LiBe2AlS4 (Pmn21); r2SCAN; volume of the conventional unit cell (16 atoms) 269.4 Å³
Sr₂MgAg₃Zn₄ (P4̄m2, #115); r2SCAN; volume of the conventional unit cell (10 atoms) 220.4 Å³